{"compound": "W6PtGa", "space_group": "Pm-3, #200", "method": "HISS+SOC", "cell volume (8 atoms) [Å³]": 122.5}
{"compound": "TiSnSi2O8", "space_group": "Immm", "method": "rigid-ion Morse (force field)", "cell volume (Z = 2) [Å³]": 233.6}
{"compound": "PtPdGeSi", "space_group": "Pm, #6", "method": "DFT (PBEsol)", "cell volume [Å³]": 122.9, "number of atoms in the cell": 8, "volume per atom [Å³]": 15.37}
{"compound": "PdPt5Ag2", "space_group": "Immm, #71", "method": "HISS", "cell volume [Å³]": 246.9, "number of formula units Z": 2, "volume per atom [Å³]": 15.43}